Y₄B₃ (P2₁/c) by DFT (r2SCAN) → μ0M 0.00 T, spin polarization ratio at the Fermi energy (absolute value) 0.00 %, energy of the lowest non-ferromagnetic order relative to the ferromagnetic state -7 meV per magnetic atom